First-principles data

| compound | symmetry | functional | maximum longitudinal piezoelectric modulus e [C m⁻²] | largest longitudinal piezoelectric modulus d [pC/N] | largest piezoelectric shear constant d [pC/N] | magnitude of the hydrostatic piezoelectric coefficient d_h [pC/N] | maximum g_33 over all directions [mV m/N] | largest squared thickness coupling factor [%] |
|---|---|---|---|---|---|---|---|---|
| half-Heusler titanium nickel tin | F4̄3m | r2SCAN meta-GGA | 0.88 | 6.0 | 10.4 | 0.0 | 23.0 | 1.3 |
| Sr2GaAlS5 | Cmc21 | r2SCAN meta-GGA | 0.48 | 6.4 | 8.9 | 6.7 | 54.1 | 2.2 |
| KNaTeO₃·3H₂O | P31c | r2SCAN meta-GGA | 0.35 | 11.3 | 11.8 | 5.0 | 233 | 6.0 |
| half-Heusler LiMgAs | - | r2SCAN meta-GGA | 0.10 | 1.2 | 2.1 | 0.0 | 11.9 | 0.1 |
| ordered Mg₀.₅Hg₀.₅S | Cm | r2SCAN meta-GGA | 0.50 | 9.5 | 17.0 | 0.6 | 92.3 | 2.7 |